We ran r²SCAN on BaAg2BSe4 (space group No. 121) (remark: metallic, and in good metals electrons carry most of the heat) and found that its Pugh ratio (K/G) is 2.58, its compressional wave velocity is 3.67 km s⁻¹, its shear-wave speed cs is 1.85 km s⁻¹, its average sound speed v_avg is 2.08 km s⁻¹, its TD is 216 K and its minimum lattice contribution to the thermal conductivity is 0.50 W/mK.
We ran r²SCAN on a Cd-on-Al substitution (site 2 of 2) in InGaAl2P4 (space group No. 82) (substitution level 1/10) and found that its a-axis lattice constant is 5.601 Å, its cell length c is 11.15 Å, its doped-site bond distance d_avg, averaged over the 4 nearest neighbours is 2.537 Å and its ΔV/V (per-atom volumes) is 1.019 %.
We ran r²SCAN on K4P2Se6·4H2O (space group No. 64) and found that its electron effective mass me* along the a direction is 0.43 m_e, its me* along c is 0.53 m_e and its electron effective mass along [010] is 8.0 m_e.
When Ni6GaSn (space group No. 123) is calculated with r²SCAN, the incompressibility is 193 GPa.
We ran r²SCAN on Ce3Sb2N2 (space group No. 12) and found that its electron effective mass is 8.00 m_e.
When CuAl2SeTe3 (space group P1) is calculated with PBEsol, the minimum optical phonon frequency ω_min at the Γ point (imaginary modes negative) is 57.01 cm⁻¹.
When TaMo2O6 (space group No. 136) is calculated with HSE06 with spin-orbit coupling where it matters, at 300 K (remark: without spin-orbit coupling), the m*_DOS,e (HSE06) is 0.96 m_e.
When Mg3NpN4 (space group No. 139) is calculated with r²SCAN, the electron effective mass is 2.40 m_e.
When Bi4Sb2Se3 (space group No. 164) is calculated with PET-MAD-S 1.6+D3(BJ) (machine-learned potential), the volume per atom is 29.6 Å^3/atom.
We ran r²SCAN on SrGaB2O6 (space group R-3) and found that its volume per atom is 11.3 Å^3/atom.
We ran LDA on K3GaP2O8 (space group C2/m) and found that its hole conductivity effective mass (directional harmonic mean) is 1.931 m_e.
When ordered ScIn0.25Al0.75 (space group No. 51) is calculated with r²SCAN, the D(EF) is 0.45 per eV per atom.